Within r2SCAN+rVV10, Sr₃La₂PuTe₆ (C2/m) is found to have a unit cell volume (Z = 2) of 835.9 Å³.
Within r²SCAN, ZrNbCN (P4/mmm) is found to have a unit cell volume of 47.08 Å³, a number of atoms in the cell of 4 and a volume per atom of 11.77 Å³.
Within GGA-PBEsol, LaRuFeSi₂ (I4̄m2) is found to have a unit cell volume of 166.0 Å³ and a number of formula units Z of 2.
Within r²SCAN, PbZnS₂O₈ (P3̄) is found to have a unit cell volume of 150.4 Å³ and a number of formula units Z of 1.
Na₂MgSiTe₄ (Pc) was studied in HSE, where its cell volume equals 570.9 Å³ and its number of formula units Z equals 2.
CsCl-type LaAg (Pm3̄m) was studied in WC, where its unit cell volume equals 52.98 Å³ and its number of atoms in the cell equals 2.
Within PET-MAD-S 1.6 (machine-learned potential), farringtonite Mg3P2O8 (P21/c) is found to have a volume of the conventional unit cell (Z = 2) of 316.4 Å³.
Within r²SCAN, LaLuO3 (P3m1) is found to have a unit cell volume (Z = 1) of 72.95 Å³ and a volume per atom of 14.59 Å³.
FeCo₃PtNi₃ (P4̄m2) was studied in GGA-PBEsol, where its unit cell volume (Z = 1) equals 89.06 Å³.
Within optB86b-vdW, HfZr3Sn2As2 (P3m1) is found to have a cell volume of 176.1 Å³ and a number of formula units Z of 1.
ScBiO4 (P2/c) was studied in SevenNet-l3i5+D3(BJ) (machine-learned potential), where its unit cell volume equals 153.5 Å³ and its number of atoms in the cell equals 12.
Tl2Sr3Br8 (C2/m) was studied in r2SCAN+rVV10, where its volume of the conventional unit cell equals 1037 Å³ and its number of formula units Z equals 2.
Ti₃NbC₃ (Cmcm) was studied in HSE, where its cell volume equals 321.5 Å³ and its number of formula units Z equals 4.
BaAu₁₁Sn (C2/m) was studied in r²SCAN, where its conventional cell volume (26 atoms) equals 527.0 Å³.
C16H11ClO (P1) was studied in rVV10, where its cell volume V equals 287.2 Å³, its number of formula units Z equals 1 and its volume per atom equals 9.903 Å³.
Within r²SCAN, TiTaCo₂Si₂ (Amm2) is found to have a conventional cell volume (12 atoms) of 155.5 Å³.
Within r²SCAN, BaMg₅P₄ (P3̄m1) is found to have a volume of the conventional unit cell (10 atoms) of 221.8 Å³.
InAl2GaP3Sb (Pm) was studied in MACE-MPA-0+D3(BJ) (machine-learned potential), where its conventional cell volume equals 187.6 Å³, its number of atoms in the cell equals 8 and its volume per atom equals 23.45 Å³.
Within r²SCAN, SrIrGa₃ (I4mm) is found to have a volume of the conventional unit cell of 203.3 Å³ and a number of atoms in the cell of 10.
BaNi3 (R-3m) was studied in HSE, where its cell volume (hexagonal axes, 12 atoms) equals 228.9 Å³.
Within r2SCAN+rVV10, CsCdIn₂Cl₅ (I4/mcm) is found to have a volume of the conventional unit cell (Z = 4) of 1062 Å³.
Within MACE-MPA-0 (machine-learned potential), SiSn (P-6m2) is found to have a cell volume V of 110.5 Å³, a number of atoms in the cell of 4 and a volume per atom of 27.63 Å³.
Within r²SCAN, Ni₅Ga₂Si (I4/mmm) is found to have a volume of the conventional unit cell (16 atoms) of 179.1 Å³.
Within GGA-PBEsol, α-silver aluminate is found to have a unit cell volume (hexagonal axes, Z = 3) of 131.5 Å³.